| Crystal | Space group | Case | Method | Result |
|---|---|---|---|---|
| lacroixite (NaAl(PO₄)F) | - | - | AFQMC on cohesion (against r2SCAN) | correction by AFQMC to the cohesive energy -0.01 eV per atom |
| Sr6IrZn2 | P21/c | - | r2SCAN meta-GGA | volume 39.1 Å³ per atom |
| MgSi₂O₅(001) surface | #63 | slab thickness = 14.4 Å | MS0 | surface ionization energy 7.48 eV |
| Ba3CrS5 | P63/mcm | - | r2SCAN meta-GGA | plasma frequency 2.60 eV; rms Fermi velocity 9.86 ×10⁵ m/s; resistivity times mean free path 71.3 ×10⁻¹⁶ Ω m²; lowest plasma frequency 0.02 eV; highest plasma frequency 4.51 eV; resistivity times mean free path along best axis 23.8 ×10⁻¹⁶ Ω m² |